According to r²SCAN, a neutral oxygen-site vacancy in LiAg3Ta4O12 (space group Pm, No. 6) has a ΔM_tot per vacancy of 0.00 Bohr magnetons.